DFT results

Zn3Se2Te (F222, orthorhombic) by PET-MAD-S 1.6 (machine-learned potential) → cell volume 590.1 Å³, number of atoms in the cell 24
Ba3SrAu8Al4Sn4 (I4mm) by SOGGA11 → cell volume (40 atoms) 982.9 Å³, volume per atom 24.57 Å³
TiTaNb4N6 (P3m1) by MACE-MPA-0 (machine-learned potential) → cell volume (Z = 1) 129.0 Å³, volume per atom 10.75 Å³
Na4SnSe4 (P-43m) by r²SCAN+rVV10 → cell volume (9 atoms) 256.9 Å³, volume per atom 28.54 Å³
Yb2AlTaO6 (Fm-3m, cubic) by DFT (r2SCAN) → cell volume (40 atoms) 452.8 Å³
RhNiAs (P4/nmm, tetragonal) by SevenNet-l3i5 (machine-learned potential) → cell volume (6 atoms) 80.47 Å³
CuInSiTe4 (I-4, tetragonal) by DFT-LDA → cell volume (14 atoms) 407.5 Å³, volume per atom 29.11 Å³
tetratantalum hafnium pentacarbide (HfTa4C5) (R-3m, rhombohedral) by PET-OMat-S (machine-learned potential) → cell volume (hexagonal axes, Z = 3) 343.6 Å³
MgZnSe2 (R3m, rhombohedral) by DFT-LDA → cell volume (hexagonal axes) 287.7 Å³, number of atoms in the cell 12, volume per atom 23.97 Å³
CdZn2Se2Te (P3m1, trigonal) by DFT (PBEsol) → cell volume 156.7 Å³, number of formula units Z 1
α-vanadium pentoxide by r²SCAN+D3(BJ) (remark: doubtful: it relaxed to a cell whose proportions differ from the given one's by over 8%) → cell volume 172.7 Å³, number of atoms in the cell 14, volume per atom 12.33 Å³
MnO2 (I4/m) by hybrid DFT (HSE06) → cell volume (Z = 8) 265.9 Å³
Ge2InGaS5 (P3m1, trigonal) by DFT-LDA → cell volume (9 atoms) 173.0 Å³
Zr2RhZn (Fm-3m) by hybrid DFT (HSE06) → cell volume 289.7 Å³, number of formula units Z 4, volume per atom 18.10 Å³
Sn3CGe2 (I-4m2) by DFT (PBEsol) → cell volume (12 atoms) 286.3 Å³
Co2Ti4Ge5 (Ibam, orthorhombic) by DFT (PBE) → cell volume (44 atoms) 647.7 Å³
YNi4SnAl2 (R-3m, rhombohedral) by DFT-LDA → cell volume (hexagonal axes, Z = 3) 353.9 Å³, volume per atom 14.75 Å³
La4PSe2S (I4/mmm, tetragonal) by DFT (r2SCAN) → cell volume (16 atoms) 441.3 Å³, volume per atom 27.58 Å³
PaON (F-43m, cubic) by DFT (r2SCAN) → cell volume (Z = 4) 157.4 Å³, volume per atom 13.12 Å³
zinc selenide (ZnSe) by DFT (r2SCAN) → cell volume (Z = 4) 182.1 Å³
Sr2Pd4PtGe3 (P-4m2, tetragonal) by DFT (r2SCAN) → cell volume 197.8 Å³, number of atoms in the cell 10, volume per atom 19.78 Å³
HfZrO4 (P21/c) by MACE-MPA-0 (machine-learned potential) → cell volume (12 atoms) 156.4 Å³
U2ReH6 (Fm-3m, cubic) by DFT (PBE) → cell volume (36 atoms) 378.7 Å³
WPt2Cu (P4/mmm, tetragonal) by DFT (r2SCAN) → cell volume (Z = 1) 57.48 Å³, volume per atom 14.37 Å³
CePt5Sb (R-3, rhombohedral) by DFT (PBE) → cell volume (hexagonal axes, Z = 6) 790.9 Å³
AlCu (P4/mmm, tetragonal) by PBE+D3(BJ) → cell volume (2 atoms) 25.83 Å³
Ti2SnO6 (P42/mnm, tetragonal) by hybrid DFT (HSE06) → cell volume (18 atoms) 195.5 Å³
Pd2Ge2SeS (P21, monoclinic) by PET-OMat-S (machine-learned potential) → cell volume (12 atoms) 220.8 Å³
Sc5Si4 (P41212) by DFT (r2SCAN) → cell volume (Z = 4) 681.5 Å³, volume per atom 18.93 Å³
AlB4As5 (R3m) by GFN1-xTB (tight binding) → cell volume (hexagonal axes) 437.7 Å³, number of formula units Z 3
Ni3GeSi2 (P21/m, monoclinic) by DFT (PBEsol) → cell volume (Z = 2) 141.9 Å³
WNiAl (Cmmm, orthorhombic) by PET-OMat-S (machine-learned potential) (remark: doubtful: it relaxed to a cell whose proportions differ from the given one's by over 8%) → cell volume 165.3 Å³, number of formula units Z 4